First-principles data

With r²SCAN, from the optical spectrum, we obtain for La3Pd7Ge4 (space group C2/m) a ħω_p (Drude) of 2.67 eV.
Calculations on Ba2PbBiO6 (space group R-3) with r²SCAN+rVV10, from the optical spectrum yield a ħω_p (Drude) of 3.45 eV.
With r²SCAN, from the optical spectrum, we obtain for NaCl-type LaSe a ħω_p (Drude) of 5.46 eV.
With r²SCAN, from the optical spectrum, we obtain for WCo3 (space group P-6m2) a ħω_p (Drude) of 4.88 eV.
Calculations on Hf3Ni2Si3 (space group Cmcm) with r²SCAN, from the optical spectrum yield a ħω_p (Drude) of 3.35 eV.
Calculations on BaIn2Ge2 (space group P-3m1) (wavelength: 555, thickness: 200) with PBEsol, from the optical spectrum yield a ħω_p (Drude) of 2.00 eV.